Within DFT-PBEsol, PbSnZr2Ba4O12 [I4/mmm] is found to have a unit cell volume (Z = 2) of 591.8 Å³.
InAlAsBi [Pmm2] was studied in DFT-PBE, where its unit cell volume (Z = 1) equals 124.0 Å³.
cesium scandium manganese chloride (CsScMnCl6) [P312] was studied in DFT-PBEsol, where its unit cell volume equals 280.4 Å³ and its number of atoms in the cell equals 9.
Cd4As2I3 [Pa-3] was studied in r2SCAN+D4, where its unit cell volume (72 atoms) equals 2228 Å³.
Within DFT-PBEsol, intermetallic NbRhAu [I4mm] is found to have a unit cell volume of 96.30 Å³, a number of formula units Z of 2 and a volume per atom of 16.05 Å³.
yttrium scandium antimonide (Y5Sc3Sb8) [R-3m] was studied in MACE-MPA-0 (machine-learned potential), where its unit cell volume (hexagonal axes, 48 atoms) equals 1359 Å³.
α-Sb2Te3 was studied in vdW-DF-cx, where its unit cell volume (hexagonal axes, 15 atoms) equals 478.1 Å³.
Within DFT (r2SCAN), bismuth iridium oxide (Bi2IrO6) [P4_2/mnm] is found to have a unit cell volume (Z = 2) of 253.4 Å³.
intermetallic TiWCu2 [P4/mmm] was studied in PET-OMat-S (machine-learned potential), where its unit cell volume equals 56.32 Å³ and its number of formula units Z equals 1.
LaAgZnGa2 [I-4m2] was studied in DFT (r2SCAN), where its unit cell volume (10 atoms) equals 203.1 Å³ and its volume per atom equals 20.31 Å³.
calcium oxide (CaO) was studied in PET-OMat-S+D3(BJ) (machine-learned potential), where its unit cell volume equals 110.1 Å³ and its number of formula units Z equals 4.
Within DFT (LDA), willemite-II Si3N4 is found to have a unit cell volume (28 atoms) of 264.4 Å³.
Within DFT-PBEsol, intermetallic ScAg4Sn [F-43m] is found to have a unit cell volume (24 atoms) of 455.6 Å³.
indium nitride (InN) was studied in BLYP, where its unit cell volume equals 68.79 Å³ and its number of atoms in the cell equals 4.
lithium lanthanum sulfide (LiLaS2) [I4_1/amd] was studied in hybrid DFT (HSE06), where its unit cell volume equals 380.5 Å³, its number of formula units Z equals 4 and its volume per atom equals 23.78 Å³.
Within DFT (LDA), ZnSe [P6422] is found to have a unit cell volume (6 atoms) of 118.3 Å³ and a volume per atom of 19.71 Å³.
lithium copper manganese selenide (LiCuMn3Se4) [P-43m] was studied in hybrid DFT (HSE06), where its unit cell volume (Z = 1) equals 210.2 Å³.
Within r2SCAN+rVV10, vanadium bromide (VBr2) [R-3m] is found to have a unit cell volume (hexagonal axes, 9 atoms) of 227.0 Å³ and a volume per atom of 25.22 Å³.
TaW2C3 [Pm] was studied in DFT (r2SCAN), where its unit cell volume equals 64.81 Å³ and its number of atoms in the cell equals 6.
Within DFT-PBEsol, LuTaS4 [P-4m2] is found to have a unit cell volume (Z = 1) of 118.9 Å³.
manganese cobalt germanide (Mn3Co2Ge5) [P2_12_12_1] was studied in DFT (r2SCAN), where its unit cell volume equals 533.6 Å³ and its number of formula units Z equals 4.
LiVOS [P3m1] was studied in PET-OMat-S (machine-learned potential) (remark: doubtful: it relaxed to a cell whose proportions differ from the given one's by over 8%), where its unit cell volume equals 52.41 Å³ and its number of formula units Z equals 1.
Within DFT-PBEsol, strontium magnesium platinum silicide (SrMgPt2Si2) [P-3m1] is found to have a unit cell volume of 113.4 Å³ and a number of formula units Z of 1.
Within PET-OMat-S (machine-learned potential), TiWAl2Co2 [C2221] is found to have a unit cell volume (Z = 4) of 320.1 Å³.
Within r2SCAN+rVV10, K2SiTe3 [P-1] is found to have a unit cell volume (12 atoms) of 442.8 Å³ and a volume per atom of 36.90 Å³.
RhC2O5 [P1] was studied in r2SCAN+rVV10, where its unit cell volume equals 1102 Å³ and its number of atoms in the cell equals 80.
potassium bismuth sulfide (K3BiS4) [Cmc2_1] was studied in DFT-PBE, where its unit cell volume (32 atoms) equals 996.1 Å³.
intermetallic Pt8Cu [I4/mmm] was studied in SevenNet-l3i5 (machine-learned potential), where its unit cell volume equals 276.4 Å³ and its number of formula units Z equals 2.
lanthanum nitride (LaN2) [C2/c] was studied in DFT (r2SCAN), where its unit cell volume equals 175.8 Å³ and its number of formula units Z equals 4.
Within DFT-PBEsol, intermetallic Co3Pd2 [C2/m] is found to have a unit cell volume of 122.4 Å³ and a number of formula units Z of 2.
Within DFT-PBEsol, intermetallic AgInSn2 [P-6m2] is found to have a unit cell volume (8 atoms) of 203.0 Å³.
Zn6Se2STe3 [P31m] was studied in DFT-PBEsol, where its unit cell volume (Z = 1) equals 294.3 Å³.